Calculated properties

GGA-PBEsol run on SnS2 (space group I-42d) finished: cell volume V = 330.4 Å³, number of formula units Z = 4
r2SCAN+D3(BJ) run on HfSnS2Se2 (space group Cm) finished: volume of the conventional unit cell (Z = 2) = 294.7 Å³